Calculated properties

As1 Ba2 N1 Sr1 (No. 123) was studied in optPBE-vdW, where its volume of the conventional unit cell equals 152.2 Å³ and its number of atoms in the cell equals 5.
Within AM05, cubic caesium germanium bromide is found to have a volume of the conventional unit cell (5 atoms) of 168.2 Å³.
Au2 Mo1 O4 (No. 141) was studied in PBE, where its volume of the conventional unit cell (28 atoms) equals 2578 Å³ and its volume per atom equals 92.07 Å³.
Al2 Au3 Ga4 (No. 71) was studied in r2SCAN, where its volume of the conventional unit cell (Z = 2) equals 332.5 Å³.
Within r2SCAN, Bi7 O24 Ti6 Y1 (No. 1) is found to have a volume of the conventional unit cell (Z = 1) of 486.8 Å³.
Within r2SCAN, cubic perovskite SrIrO<sub>3</sub> is found to have a volume of the conventional unit cell of 62.10 Å³ and a number of atoms in the cell of 5.
Within r2SCAN+D4, Ag1 Li1 P1 S3 (No. 162) is found to have a volume of the conventional unit cell (12 atoms) of 222.0 Å³.
As1 Cr1 Mo2 (No. 23) was studied in PBE, where its volume of the conventional unit cell (32 atoms) equals 473.0 Å³.
In1 Mg1 Sn4 (No. 14) was studied in r2SCAN, where its volume of the conventional unit cell equals 318.0 Å³ and its number of atoms in the cell equals 12.
Within PBEsol, As3 Ga4 N1 (No. 215) is found to have a volume of the conventional unit cell of 154.9 Å³ and a number of atoms in the cell of 8.
Ag1 Ca2 Cu1 La2 Pd2 (No. 8) was studied in HISS, where its volume of the conventional unit cell (16 atoms) equals 419.1 Å³ and its volume per atom equals 26.20 Å³.
Within HSE06, K2 Li2 Se4 Zr1 (No. 12) is found to have a volume of the conventional unit cell (Z = 2) of 441.0 Å³.
tetragonal BaNi<sub>2</sub>P<sub>4</sub> was studied in PET-OMat-S (machine-learned potential), where its volume of the conventional unit cell (14 atoms) equals 249.8 Å³ and its volume per atom equals 17.84 Å³.
CaMg2Hf9P3 (P-3m1) was studied in MACE-MPA-0 (machine-learned potential), where its volume of the conventional unit cell equals 341.3 Å³ and its number of formula units Z equals 1.
CsVMoCl6 (P3m1) was studied in r2SCAN+U+rVV10, where its volume of the conventional unit cell equals 276.9 Å³ and its number of formula units Z equals 1.
Within r2SCAN+rVV10, GaB2N3 (Fmm2) is found to have a volume of the conventional unit cell of 245.5 Å³ and a number of formula units Z of 4.
Li4Ba3SrP4 (P-3m1) was studied in HSE06, where its volume of the conventional unit cell equals 294.1 Å³ and its number of atoms in the cell equals 12.
Ge2O3 (P21/c) was studied in MACE-MPA-0 (machine-learned potential), where its volume of the conventional unit cell equals 232.1 Å³ and its number of formula units Z equals 4.
Within r2SCAN, CsPbBrI<sub>2</sub> perovskite (No. 123) is found to have a volume of the conventional unit cell of 239.7 Å³ and a number of formula units Z of 1.
Within r2SCAN, B2 K1 Nb1 O6 (No. 9) is found to have a volume of the conventional unit cell (Z = 4) of 532.0 Å³.
Within Stillinger-Weber (force field), Cd1 Te4 Zn3 (No. 160) is found to have a volume of the conventional unit cell (hexagonal axes) of 712.7 Å³ and a number of formula units Z of 3.
Within r2SCAN, B2 Mo1 Sc1 (No. 26) is found to have a volume of the conventional unit cell of 91.68 Å³ and a number of formula units Z of 2.
Cd2 Hg2 S1 Te3 (No. 1) was studied in Stillinger-Weber (force field), where its volume of the conventional unit cell equals 251.2 Å³ and its number of atoms in the cell equals 8.
Within r2SCAN+D3, 2H-tungsten(IV) selenide is found to have a volume of the conventional unit cell (Z = 2) of 123.1 Å³ and a volume per atom of 20.52 Å³.
Within r2SCAN, As1 Hf3 N3 (No. 12) is found to have a volume of the conventional unit cell of 440.7 Å³ and a number of atoms in the cell of 28.
Ag1 Co6 Ir4 Rh1 (No. 42) was studied in PET-OMat-S (machine-learned potential), where its volume of the conventional unit cell (Z = 4) equals 626.5 Å³.
Ba8 S15 Sn4 (No. 29) was studied in B3LYP, where its volume of the conventional unit cell equals 6776 Å³, its number of atoms in the cell equals 216 and its volume per atom equals 31.37 Å³.
Within r2SCAN-L, Pd2 Yb1 (No. 227) is found to have a volume of the conventional unit cell of 443.1 Å³ and a number of atoms in the cell of 24.
Within r2SCAN, B2 Be2 Li5 (No. 164) is found to have a volume of the conventional unit cell (9 atoms) of 93.06 Å³.
Within MACE-MPA-0 (machine-learned potential), Zn3CdSnSiO8 (R3m) is found to have a volume of the conventional unit cell (hexagonal axes) of 491.3 Å³ and a number of formula units Z of 3.
Within r2SCAN, RaPt5 (P6/mmm) is found to have a volume of the conventional unit cell of 119.0 Å³ and a number of formula units Z of 1.
Mo2 Ni3 P1 (No. 194) was studied in PBE, where its volume of the conventional unit cell (Z = 2) equals 144.2 Å³.